compound  space group  method  result
ScCu  Cmcm  PBEsol  unit cell volume 136.7 Å³; number of formula units Z 4
AlPdAgZr  F-43m  LDA  unit cell volume (Z = 4) 263.9 Å³
AlGa2Sb3  Imm2  PBEsol  unit cell volume 346.1 Å³; number of formula units Z 2; volume per atom 28.84 Å³
SrB2C2  P4/mbm  MS-B86bl  cell volume V (Z = 2) 122.0 Å³; volume per atom 12.20 Å³
Ga2AlNSb2  Imm2  HSE06  unit cell volume 253.9 Å³; number of atoms in the cell 12; volume per atom 21.16 Å³
V16Bi3O32  P1  r2SCAN+U  unit-cell volume (51 atoms) 582.9 Å³
HgCdSe2  P-4m2  PET-OMAD-S (machine-learned potential)  cell volume (4 atoms) 113.8 Å³
GaInPAs  P2221  PET-OMAD-S (machine-learned potential)  unit cell volume 192.0 Å³; number of formula units Z 2
Pd2AuZn6  P-62m  PBEsol  conventional cell volume 130.1 Å³; number of formula units Z 1
Cr3ZnB  Cmcm  r2SCAN  cell volume V 677.4 Å³; number of atoms in the cell 60
Co2Cs2O5  Cmc21  r2SCAN+U  unit cell volume (36 atoms) 703.8 Å³; volume per atom 19.55 Å³
Ni3Co  P4/mmm  SevenNet-0 (machine-learned potential)  conventional cell volume (4 atoms) 43.77 Å³; volume per atom 10.94 Å³
Y6AsS5  C2/m  r2SCAN+SOC  conventional cell volume (Z = 2) 520.9 Å³
Al3Cu6SrBa2  C2/m  MACE-MPA-0 (machine-learned potential)  unit cell volume 550.5 Å³; number of atoms in the cell 24
Ga2PdLaGe  C2  SevenNet-0 (machine-learned potential)  unit cell volume 201.1 Å³; number of formula units Z 2
cubic SnCsBr3  -  PBEsol  unit cell volume 190.1 Å³; number of atoms in the cell 5